{"formula": "Pb5TeO8", "sg": "P2_1/c, monoclinic", "xc": "DFT (r2SCAN)", "main component V_zz of the EFG tensor at Te [×10²¹ V/m²]": 7.06, "EFG asymmetry parameter η at the Te site": 0.58}
{"formula": "ZnCa2Si3", "sg": "Fmmm, orthorhombic", "case": "(010) facet, outermost layer a half-occupied layer of Ca, subsurface ZnSi3", "xc": "DFT (r2SCAN)", "displacement of surface calcium atoms away from the middle of the slab [Å]": -0.16}
{"formula": "InAg5Cl12", "sg": "P-1, triclinic", "xc": "r2SCAN+rVV10", "Ag 4d PDOS per atom integrated over occupied states": 9.6, "occupied Ag 4d band center relative to the valence band maximum [eV]": -3.10, "In 5s PDOS per atom integrated over occupied states": 0.8, "occupied In 5s band center relative to the valence band maximum [eV]": -7.24, "In 5p PDOS per atom integrated over occupied states": 1.4, "Cl 3p PDOS per atom integrated over occupied states": 5.4}
{"formula": "RhBiTe", "sg": "P2_13, cubic", "xc": "DFT (r2SCAN)", "ε(0)": 41.4}
{"formula": "La(CN2)F", "sg": "Cmcm", "case": "(100) surface, ending in La(CN2)F over La(CN2)F", "xc": "DFT (r2SCAN)", "γ_surf [J/m²]": 0.77}
{"formula": "AlPtMn", "sg": "P6_3/mmc, hexagonal", "xc": "DFT (r2SCAN)", "elastic shear modulus [GPa]": 55, "Young's modulus E [GPa]": 146}
{"formula": "GaTl2Ge3SiBO12", "sg": "I-4, tetragonal", "case": "(100) facet", "xc": "DFT (r2SCAN)", "γ_surf [J/m²]": 0.64}
{"formula": "Sc3Se4", "sg": "Cmmm, orthorhombic", "xc": "DFT (r2SCAN)", "CIELAB lightness L*": 59, "CIELAB a*": -5, "CIE b*": -8, "CIELAB chroma": 9}
{"formula": "1L-HfS3/1L-InSe", "xc": "r2SCAN+rVV10", "E_b [meV/Å²]": 14.10, "interlayer distance [Å]": 3.426, "interface dipole potential step [eV]": -0.026}
{"formula": "Ba3LaRu2Ta2O12", "sg": "P-4m2", "xc": "DFT (r2SCAN)", "average volume per atom [A^3/atom]": 13.2}
{"formula": "film of FeP2(001) (Pnnm) on Si3N4(10-10) (P31c)", "xc": "r2SCAN+rVV10 with HSE06 band edges", "VBO (film − the substrate) [eV]": 1.62, "CBO (film − the substrate) [eV]": -2.91}
{"formula": "AuAg5Ca6", "sg": "Cmmm, orthorhombic", "xc": "DFT (r2SCAN)", "imaginary dielectric function ε_2 (interband only) at 0.5 eV": 9.5, "imaginary dielectric function ε_2 (interband only) at 0.75 eV": 3.5, "imaginary dielectric function ε_2 (interband only) at 1 eV": 3.3, "imaginary dielectric function ε_2 (interband only) at 1.25 eV": 5.0, "imaginary dielectric function ε_2 (interband only) at 1.5 eV": 6.3, "imaginary dielectric function ε_2 (interband only) at 2 eV": 8.2}
{"formula": "Hg3CuRb4F12", "sg": "I4/mmm, tetragonal", "xc": "r2SCAN+U", "formation energy [eV per atom]": -2.22}
{"formula": "gallium metaphosphate", "sg": "P2_1/c, monoclinic", "xc": "DFT (r2SCAN)", "α_e": 2.32, "electron polaron binding energy E_p [meV]": 186, "polaron mass for electrons [m₀]": 0.88, "mean longitudinal optical phonon energy [meV]": 78}
{"formula": "In3Rh2Ti3", "sg": "P-62m, hexagonal", "case": "dilute Zn impurity", "xc": "DFT (r2SCAN)", "remark": "it replaces In; with a chemical potential of -0.27 eV for the replaced atom", "solution energy relative to the elemental solute [eV]": -0.14}
{"formula": "Sn2CaSrO6", "sg": "Pmmn, orthorhombic", "xc": "hybrid DFT (HSE06)", "average volume per atom [A^3/atom]": 12.7}
{"formula": "vanadium(II) iodide", "sg": "R-3m, rhombohedral", "xc": "r2SCAN+U+rVV10 shifted to the HSE06 gap", "ordinary index n_o at 589 nm (E ⊥ c)": 2.25, "refractive index along the c axis at 589 nm": 2.16}
{"formula": "Ta14Cu3S24", "sg": "P1, triclinic", "xc": "DFT (r2SCAN)", "Cu 3d PDOS per atom integrated over occupied states": 9.7, "band center ε_3d − E_F of occupied Cu states [eV]": -2.59, "Ta 5d PDOS per atom integrated over occupied states": 4.0, "S 3p PDOS per atom integrated over occupied states": 4.5, "band center ε_3p − E_F of occupied S states [eV]": -4.36}
{"formula": "Mg4As2N", "sg": "I4/mmm, tetragonal", "xc": "DFT (PBEsol)", "average volume per atom [A^3/atom]": 16.8}
{"formula": "Pt6SnBi", "sg": "P4/mmm", "xc": "DFT (r2SCAN)", "C11 [GPa]": 242, "C12 [GPa]": 169, "C13 [GPa]": 175, "C33 [GPa]": 241, "C44 [GPa]": 43.5, "C66 [GPa]": 32.6}
{"formula": "C4H12O3Si", "sg": "P2_1/c, monoclinic", "xc": "r2SCAN+rVV10", "electron m* at 2° relative to the a axis [m₀]": 0.60, "electron effective mass at 2° from the normal to the ab plane [m₀]": 1.5, "conduction-band effective mass along b [m₀]": 2.1}
{"formula": "zinc tin antimonide", "sg": "R3m, rhombohedral", "xc": "DFT (PBEsol)", "formation energy [eV per atom]": 0.00}
{"formula": "Au2Tl2Se3S", "sg": "Amm2, orthorhombic", "xc": "HISS", "remark": "doubtful", "computed band gap [eV]": 0.60}
{"formula": "Bi6SnIn2Ba3", "sg": "P-3m1, trigonal", "xc": "r2SCAN+rVV10", "hyperbolic window width [eV]": 0.00, "average interband contribution to Im(ε) in the 800–2500 nm range": 32}